Calculated properties

[r2SCAN+rVV10] C8H10N4O2 (P21/c): density of states effective mass for electrons = 5.1 m₀, NC (300 K) = 2.9e+20 cm^-3, energy separation to the next conduction band = 0.00 eV, hole effective mass = 4.6 m₀, hole density-of-states effective mass = 8.0 m₀, hole effective density of states (Nv) at 300 K = 5.7e+20 cm^-3
[Meep, on r2SCAN] Al₁₃Cu₂W₅ (I4/m): wire-grid extinction ratio (ER) at λ = 365 nm = 51.5 dB, wire-grid polarizer transmittance at 365 nm = 57 %
[PET-OMAD-S (machine-learned potential)] PdPtSi₄ (P4/mmm): C44 = 12.42 GPa, Poisson's ratio (Voigt–Reuss–Hill average) = 0.458, aggregate compressional wave velocity VP = 4.651 km s⁻¹, transverse wave speed cT in a polycrystalline solid = 1.292 km s⁻¹, elastic Debye temperature θD = 174.6 K
[r2SCAN] K₃Ta₃O₁₂B₂ (P-62m), (10-10) slab, top layer a half-occupied layer of O, then K: computed electronic band gap of the surface = 1.70 eV
[PBEsol] LuLaO₃ (P3m1), +1.6% biaxial strain in the (11-20) plane: computed minimum direct band gap = 4.286 eV [expt.: unstrained LuLaO3 (perovskite, Pnma): optical gap = 5.6 eV]
[HSE06] Ru₈CrAl₇O₃₂ (P-1): computed E_gap = 0.9 eV
[PET-OMat-S (machine-learned potential)] Hg2Be4Se3Te3 (P3m1): formation energy per atom = -0.3 eV/atom
[r2SCAN] In3GaSb4 (P-4m2) (remark: without LO-TO splitting): highest Γ-point phonon frequency = 203 1/cm
[hybrid HSE06, Reuss's bound at 300 K] TaEu₂PrO₆ (P2₁/c): Reuss bulk modulus BR at 300 K (HSE06) = 133.0 GPa
[r2SCAN] MnPdCu4 (C2/m): unsigned quadrupole coupling constant (QCC) of Pd = 60.7 MHz, highest nuclear quadrupole resonance frequency of palladium = 17.1 MHz
[r2SCAN] Rh₅HfGe (P4/mmm): L* = 77, a* coordinate in CIELAB color space = 2, yellowness (b*) = -7, chroma in the CIE L*a*b* colour space = 7
[HSE06+D3] CdPo (F-43m): computed direct band gap = 0.27 eV, computed SOC-corrected band gap = 0.00 eV, mass per unit volume = 7.34 g/cc, decomposition energy ΔEd (compound minus competing phases) = -139 meV/atom [expt.: density = 7.2 g/cm³ (sphalerite)]
[PBEsol] SnIn₃Sr₂ (Cm): bulk modulus = 40 GPa
[r2SCAN with HSE06 band edges] Cs2PtC2 (P-3m1), P on C's site: N_unpaired (q = +1) = 0.00, N_unpaired (q = 0) = 1, N_unpaired (q = -1) = 0.00
[r2SCAN+rVV10 with HSE06 band edges] InAl2As3 (Cc), In on Al's site, site 4a at 0.0 0.25 0.5, in the growth that favours it most: E_form (EF at midgap) = 0.06 eV
[r2SCAN] Ni₅VTi₆ (P2/m): formation energy per atom = -0.3 eV/atom
[HSE06] PbLi₃ (Fm-3m), at 3 GPa: computed E_gap = 0.0 eV
[r2SCAN] ZrVFe4 (F-43m): D(EF) = 1.04 per eV per atom
[r2SCAN+rVV10] Li(110)/Ta-terminated Ta₂B(001): work of separation = 2.25 J m⁻², min(W_sep, 2γ_metal) = 1.10 J m⁻², θc = 0 °, interlayer distance at the interface = 2.52 angstrom
[r2SCAN and r2SCAN+rVV10] Zn₂HgSe₃ (Cc): max. EO coefficient rij = 8.23 pm/V, maximum electro-optic figure of merit n³r = 179 pm/V, largest electro-optic n³r normalised to the permittivity along the field = 13.5 pm/V
[r2SCAN] Rh2TiGe (I4/mmm): mean interband ε″ (800–2500 nm) = 24
[r2SCAN] YbB2 (P6/mmm): largest spin magnetic moment in an atom-centered sphere = 0.39 Bohr magnetons
[r2SCAN+DMFT at 600 K with a fixed double counting] MnHf₂ (Fd-3m): DMFT luminous transmittance of a 10 nm thick metallic film = 20 %, paramagnetic gap from the DMFT optics calculation = 0.0 eV, ∫σ_DMFT(ω)dω/∫σ_band(ω)dω for ħω below 0.5 eV = 103 %, absorption coefficient at a wavelength of 5000 nm from dynamical mean-field theory = 20.3 per μm, DMFT reflectance at 5000 nm = 78 %, DMFT solar absorptance of a flat surface = 39.1 %
[r2SCAN] Cu₃La₃Sb₄ (I-43d): slope of Eg(T) at 300 K from lattice expansion alone = -0.01 meV/K, thermal-expansion term of the zero-point band-gap renormalisation = -1 meV, band gap shift at 300 K due to zero-point and thermal lattice expansion = -5 meV